DFT (PBEsol) run on Sr2RuSnO6 in Fm-3m finished: cell volume (Z = 4) = 509.8 Å³
DFT (PBEsol) run on Au3TeSe3Br in R3m (remark: doubtful: it relaxed to a cell whose proportions differ from the given one's by over 8%) finished: unit cell volume (hexagonal axes) = 623.5 Å³, number of atoms in the cell = 24, volume per atom = 25.98 Å³
MACE-MPA-0 (machine-learned potential) run on WMnCo2P2 in Pmn21 finished: unit cell volume (12 atoms) = 139.0 Å³
r2SCAN+U+rVV10 run on Cs3Ag2NiCl9 in P-3m1 finished: cell volume = 384.6 Å³, number of formula units Z = 1
r2SCAN meta-GGA run on Mo4SiP3 in P-6m2 finished: unit cell volume = 116.4 Å³, number of formula units Z = 1, volume per atom = 14.55 Å³
r2SCAN+rVV10 run on Tl3Au4Te3 in P-1 finished: volume of the conventional unit cell (20 atoms) = 570.4 Å³
DFT (PBE) run on Pd2Si in I4/mmm finished: volume of the conventional unit cell (6 atoms) = 94.09 Å³, volume per atom = 15.68 Å³
GFN1-xTB (tight binding) run on NbSSe in P63mc finished: volume of the conventional unit cell = 100.2 Å³, number of atoms in the cell = 6
r2SCAN meta-GGA run on CdSiF6 in R-3 finished: unit-cell volume (hexagonal axes) = 295.1 Å³, number of atoms in the cell = 24
LAK run on Mg3Si6As8 in R-3m finished: cell volume (hexagonal axes, Z = 3) = 1243 Å³
r2SCAN+D4 run on Ca2AgInTe4 in I-42m finished: cell volume (Z = 2) = 619.5 Å³
r2SCAN+U run on MgFeF6 in P42nm finished: unit-cell volume (16 atoms) = 195.4 Å³
GFN1-xTB (tight binding) run on HfTi2V3N6 in C2/m (remark: doubtful: it relaxed to a cell whose proportions differ from the given one's by over 8%) finished: unit cell volume (Z = 2) = 204.0 Å³
r2SCAN meta-GGA run on Tl2Ba3O6 in I4/mmm finished: conventional cell volume = 405.7 Å³, number of atoms in the cell = 22, volume per atom = 18.44 Å³
r2SCAN meta-GGA run on La2Ru2Al in P4/mbm finished: unit-cell volume = 217.4 Å³, number of formula units Z = 2
r2SCAN meta-GGA run on Na2Rh2GeO6 in C2/m finished: cell volume V = 251.2 Å³, number of atoms in the cell = 22, volume per atom = 11.42 Å³
MS0 run on Nb6AlSi2C3 in Cmcm finished: conventional cell volume (Z = 4) = 671.7 Å³
r2SCAN meta-GGA run on Eu2CdTl in Fm-3m finished: conventional cell volume (Z = 4) = 485.9 Å³
vdW-DF-cx run on rocksalt SnTe in Fm-3m finished: unit cell volume (8 atoms) = 257.8 Å³
DFT (PBEsol) run on GaAl4N2As3 in I-4m2 finished: unit-cell volume (20 atoms) = 343.3 Å³, volume per atom = 17.16 Å³
DFT (PBEsol) run on CrPdFe2Ni2 in Imm2 (remark: not the ground state; doubtful: two programs disagree under PBEsol) finished: volume of the unit cell = 142.7 Å³, number of atoms in the cell = 12
r2SCAN meta-GGA run on NbTiSi in Fmmm finished: conventional cell volume = 381.2 Å³, number of atoms in the cell = 24
r2SCAN meta-GGA run on Li2ScMnSe4 in P2/m finished: cell volume (Z = 1) = 158.1 Å³
DFT (PBEsol) run on baddeleyite-type TaNO finished: cell volume V (Z = 4) = 126.8 Å³, volume per atom = 10.57 Å³
r2SCAN+U run on MnScO3 in R-3 finished: cell volume (hexagonal axes, 60 atoms) = 664.8 Å³
r2SCAN+rVV10 run on Ac2MgSiN4 in P21/m finished: cell volume (48 atoms) = 707.5 Å³
HSEsol run on MgZnBe4N4 in R3m finished: volume of the unit cell (hexagonal axes) = 243.3 Å³, number of formula units Z = 3, volume per atom = 8.110 Å³
DFT (PBEsol) run on AgLi5AlSn in R3m finished: unit cell volume (hexagonal axes) = 402.4 Å³, number of atoms in the cell = 24
PET-OMAD-S (machine-learned potential) run on Sr2Pd2Ag in Immm finished: cell volume = 235.2 Å³, number of formula units Z = 2, volume per atom = 23.52 Å³
r2SCAN+U run on MnGaF5 in C2/c finished: cell volume V = 357.3 Å³, number of formula units Z = 4
r2SCAN meta-GGA run on Mn4Ir2Co4CuAuAl4 in I-42m finished: unit-cell volume (Z = 2) = 417.9 Å³
r2SCAN meta-GGA run on AlBN2 in P3m1 finished: cell volume V (Z = 1) = 32.87 Å³, volume per atom = 8.217 Å³